crystal, space group, system, functional, average bond length at the dopant site (12 nearest neighbors) [angstrom], volume change per atom [%]
intermetallic Mg2AuIn, "P4/mmm, tetragonal", "germanium atom occupying an indium lattice site, 1 in 8", DFT-r2SCAN, 3.133, -2.120